Computed values

We ran r2SCAN on cubic TmNiSb (F-43m) (remark: signs depend on the cell's orientation) and found that its ionic contribution to the Pockels coefficient r41 is -0.73 pm/V.